Calculations on C10H7ClN2 (space group P21/c) with r2SCAN+rVV10 yield an average Bader volume per C atom of 10.0 Å³, an average Bader volume per H atom of 5.8 Å³, an average Bader volume per N atom of 19.0 Å³ and an average Bader volume per Cl atom of 30.6 Å³. With r2SCAN+rVV10, we obtain for YLa3P4 (space group Cmmm, no. 65) an average Bader volume per La atom of 21.9 Å³, an average Bader volume per Y atom of 16.0 Å³ and an average Bader volume per P atom of 32.4 Å³. Calculations on BiIn3Ti12 (space group Pmmm, no. 47) with r²SCAN yield an average Bader volume per Ti atom of 15.3 Å³, an average Bader volume per In atom of 27.7 Å³ and an average Bader volume per Bi atom of 30.6 Å³. With r2SCAN+rVV10, we obtain for C10H7BrN2 (space group P21/c) an average Bader volume per C atom of 9.9 Å³, an average Bader volume per H atom of 5.8 Å³, an average Bader volume per N atom of 17.9 Å³ and an average Bader volume per Br atom of 35.1 Å³. Calculations on Al2InSc3 (space group P4/mmm, no. 123) with r²SCAN yield an average Bader volume per Sc atom of 13.2 Å³, an average Bader volume per In atom of 29.3 Å³ and an average Bader volume per Al atom of 26.5 Å³. Calculations on Al6Zn2Rh (space group P-62m, no. 189) with r²SCAN yield an average Bader volume per Rh atom of 30.5 Å³, an average Bader volume per Zn atom of 22.1 Å³ and an average Bader volume per Al atom of 10.4 Å³. With r2SCAN+rVV10, we obtain for AcYRb2Se4 (space group P2/m, no. 10) an average Bader volume per Rb atom of 29.1 Å³, an average Bader volume per Y atom of 16.0 Å³, an average Bader volume per Ac atom of 25.6 Å³ and an average Bader volume per Se atom of 41.2 Å³. Calculations on Pt7Pd3 (space group C2/m, no. 12) with r²SCAN yield an average Bader volume per Pd atom of 13.6 Å³ and an average Bader volume per Pt atom of 15.8 Å³. With r²SCAN, we obtain for Sn3AlCu4La2 (space group P-4m2, no. 115) an average Bader volume per La atom of 23.0 Å³, an average Bader volume per Cu atom of 17.9 Å³, an average Bader volume per Al atom of 14.7 Å³ and an average Bader volume per Sn atom of 24.7 Å³. Calculations on Sn5La2 (space group Cmmm, no. 65) with r²SCAN yield an average Bader volume per La atom of 23.6 Å³ and an average Bader volume per Sn atom of 30.5 Å³. Calculations on Hf3Mn2Si4 (space group C2/m) with r²SCAN yield an average Bader volume per Hf atom of 14.1 Å³, an average Bader volume per Mn atom of 12.8 Å³ and an average Bader volume per Si atom of 18.3 Å³. Calculations on HfFe4As2 (space group P42/mnm) with r²SCAN yield an average Bader volume per Hf atom of 14.2 Å³, an average Bader volume per Fe atom of 11.6 Å³ and an average Bader volume per As atom of 18.3 Å³.